r²SCAN+rVV10 run on monoclinic Rb8BaLa6HfO16 (C2/m) finished: crystal density = 5.68 g/cm^3, signed distance to the hull of all other phases (positive above) = 35 meV atom⁻¹, crystal binding energy relative to isolated atoms = 5.52 eV/atom
r²SCAN run on tetragonal BSi2Sb (I-42d) finished: crystal density = 4.236 g/cm^3, mean nearest-neighbour distance = 2.188 angstrom, a-axis length = 5.340 angstrom, c lattice constant = 10.38 angstrom, average nearest-neighbor distance at the 4-coordinate Sb site = 2.590 angstrom
r²SCAN+rVV10 run on rhombohedral CsNaAu2 (R-3m) finished: crystal density = 7.17 g/cm^3, crystal binding energy relative to isolated atoms = 2.63 eV/atom, density of states at the Fermi level = 0.073 per eV per atom
r²SCAN+rVV10 run on a-Sn0.63In0.19Al0.18O1.815 (remark: a learned potential made the glass) finished: mass per unit volume = 6.190 g/cm^3, Young modulus = 127.508 GPa, average number of nearest neighbors per cation = 5.651, average distance between bonded atoms = 2.049 angstrom, E_form = -1.979 eV/atom